Simulation summary

With AM05, we obtain for CrB in Cmcm (sheared by +2.25% between the [001] and [010] axes) (remark: without LO-TO splitting) a maximum zone-center phonon frequency (no LO-TO splitting) of 858 1/cm. Calculations on CuFr2Br5 in P4/mmm with HSE06 (remark: doubtful: it relaxed to a cell whose proportions differ from the given one's by over 8%; without LO-TO splitting) yield a maximum zone-center phonon frequency (no LO-TO splitting) of 282 1/cm.